Calculated properties

hexagonal MnY4OS6 (P6_3mc) by r2SCAN and HSE06 → maximum squared thickness-shear coupling factor 7.1 %, maximum effective transverse piezoelectric coefficient e_31,f 0.81 C/m², maximum energy harvesting figure of merit 3.4 GPa
monoclinic CaGeTe2 (Pm) by r2SCAN+rVV10 and r2SCAN → maximum squared thickness-shear coupling factor 11.3 %, maximum effective transverse piezoelectric coefficient e_31,f 1.05 C/m², maximum energy harvesting figure of merit 4.1 GPa
tetragonal ordered Hg0.5Zn0.5S (I-42d) by DFT (r2SCAN) → maximum squared thickness-shear coupling factor 3.8 %, maximum effective transverse piezoelectric coefficient e_31,f 0.46 C/m², maximum energy harvesting figure of merit 1.6 GPa
hexagonal gadolinium tantalum oxide (GdTa7O19) (P-6c2) by r2SCAN and HSE06 → maximum squared thickness-shear coupling factor 0.1 %, maximum effective transverse piezoelectric coefficient e_31,f 0.11 C/m², maximum energy harvesting figure of merit 0 GPa
Co(IO3)2 (P21) by r2SCAN and HSE06 → maximum squared thickness-shear coupling factor 27.9 %, maximum effective transverse piezoelectric coefficient e_31,f 0.40 C/m², maximum energy harvesting figure of merit 1.6 GPa
orthorhombic Na3YC3O9 (Ama2) by DFT (r2SCAN) → maximum squared thickness-shear coupling factor 3.9 %, maximum effective transverse piezoelectric coefficient e_31,f 0.32 C/m², maximum energy harvesting figure of merit 1.7 GPa
orthorhombic lanthanum copper oxide (La3CuO6) (Cmc2_1) by r2SCAN and HSE06 → maximum squared thickness-shear coupling factor 0.2 %, maximum effective transverse piezoelectric coefficient e_31,f 0.38 C/m², maximum energy harvesting figure of merit 0.83 GPa
orthorhombic CaAlO4B (Ccc2) by DFT (r2SCAN) → maximum squared thickness-shear coupling factor 3.4 %, maximum effective transverse piezoelectric coefficient e_31,f 0.60 C/m², maximum energy harvesting figure of merit 4.8 GPa
tetragonal Ca4AsPO (I4mm) by DFT (r2SCAN) → maximum squared thickness-shear coupling factor 1.9 %, maximum effective transverse piezoelectric coefficient e_31,f 0.34 C/m², maximum energy harvesting figure of merit 0.55 GPa
orthorhombic magnesium molybdenum nitride (Mg3MoN4) (Pmn2_1) by DFT (r2SCAN) → maximum squared thickness-shear coupling factor 12.9 %, maximum effective transverse piezoelectric coefficient e_31,f 1.31 C/m², maximum energy harvesting figure of merit 15.9 GPa
trigonal zinc manganese sulfide (Zn4MnS5) (P3m1) by r2SCAN and HSE06 → maximum squared thickness-shear coupling factor 0.8 %, maximum effective transverse piezoelectric coefficient e_31,f 0.20 C/m², maximum energy harvesting figure of merit 0.57 GPa
monoclinic magnesium hexafluoroantimonate (C2) by r2SCAN+rVV10 and r2SCAN → maximum squared thickness-shear coupling factor 0.5 %, maximum effective transverse piezoelectric coefficient e_31,f 0.10 C/m², maximum energy harvesting figure of merit 0.26 GPa
orthorhombic ordered Hg0.25Cd0.75S (Pmn2_1) by r2SCAN+rVV10 and r2SCAN → maximum squared thickness-shear coupling factor 7.0 %, maximum effective transverse piezoelectric coefficient e_31,f 0.59 C/m², maximum energy harvesting figure of merit 3.4 GPa
rhombohedral rubidium iodate (R3m) by DFT (r2SCAN) → maximum squared thickness-shear coupling factor 28.3 %, maximum effective transverse piezoelectric coefficient e_31,f 0.28 C/m², maximum energy harvesting figure of merit 0.81 GPa
tetragonal barium platinum sulfide (BaPt2S3) (P4_12_12) by DFT (r2SCAN) → maximum squared thickness-shear coupling factor 0.0 %, maximum effective transverse piezoelectric coefficient e_31,f 0.00 C/m², maximum energy harvesting figure of merit 0 GPa
Y4MnOSe6 (P63mc) by r2SCAN and PBEsol+U → maximum squared thickness-shear coupling factor 3.6 %, maximum effective transverse piezoelectric coefficient e_31,f 0.58 C/m², maximum energy harvesting figure of merit 1.6 GPa